Calculated properties

r2SCAN with HSE06 band edges predicts that the oxygen vacancy in moskvinite-(Y) (KNa2YSi6O15) (Wyckoff position 8h (0, 0.12, 0.41), at the chemical potential limit most favourable to the defect) (remark: further charges may be stable) has a defect formation energy at mid-gap of 1.19 eV.

r2SCAN with HSE06 band edges gives N on O's site in anhydrite (CaSO4) (Cmcm) (site 8g at 0.17 0.51 0.25, in the growth that favours it most) (remark: further charges may be stable) a defect formation energy at mid-gap of 2.50 eV.

r2SCAN with HSE06 band edges gives thulium substituting for yttrium in YSc3O6 (Ia-3, cubic) (growth conditions giving the lowest defect formation energy) a defect formation energy at mid-gap of -0.05 eV.

r2SCAN with HSE06 band edges predicts that C on Bi's site in antiperovskite Ca3BiN (Pm-3m) (in the growth that favours it most) has a defect formation energy at mid-gap of 3.22 eV.

r2SCAN+rVV10 with HSE06 band edges predicts that a magnesium self-interstitial in ordered Mg0.75Hg0.25Te (P-43m, cubic) (growth conditions giving the lowest defect formation energy) (remark: further charges may be stable) has a defect formation energy at mid-gap of 1.05 eV.

r2SCAN with HSE06 band edges gives europium substituting for indium in ordered In0.75Ga0.25P (P-43m, cubic) (growth conditions giving the lowest defect formation energy) a defect formation energy at mid-gap of 2.08 eV.

r2SCAN with HSE06 band edges gives the nitrogen vacancy in ordered In0.125Al0.875N (Cm, monoclinic) (4b position, fractional coordinates 0.03, 0.27, 0.19, equilibrated with the material's decomposition products) (remark: further charges may be stable) a defect formation energy at mid-gap of 2.86 eV.

r2SCAN+rVV10 with HSE06 band edges predicts that the oxygen vacancy in C2H6O2 (P2_12_12_1, orthorhombic) (4a site at x = 0.01, y = 0.65, z = 0.89, in equilibrium with the competing phases the host would decompose into) (remark: Its formation energy is below zero at every Fermi level, so either the crystal takes up this defect in bulk, or a competing phase that would limit it isn't listed) has a defect formation energy at mid-gap of -0.24 eV.

r2SCAN with HSE06 band edges predicts that Cl on F's site in Na4AgF5 (Immm) (site 2d at 0.5 0 0.5, in the growth that favours it most) has a defect formation energy at mid-gap of 1.20 eV.

r2SCAN with HSE06 band edges predicts that strontium substituting for silver in AgCu2PS4 (I-42m, tetragonal) (growth conditions giving the lowest defect formation energy) has a defect formation energy at mid-gap of 1.99 eV.

r2SCAN with HSE06 band edges gives fluorine substituting for oxygen in SrY2O4 (Pnma, orthorhombic) (4c site (0.49, 0.25, 0.28), most favorable growth conditions for this defect) (remark: further charges may be stable) a defect formation energy at mid-gap of -1.04 eV.

r2SCAN with HSE06 band edges gives oxygen on the silicon site in orthorhombic antiperovskite Ca3SiO (Pnma, orthorhombic) (growth conditions giving the lowest defect formation energy) (remark: further charges may be stable) a defect formation energy at mid-gap of 2.47 eV.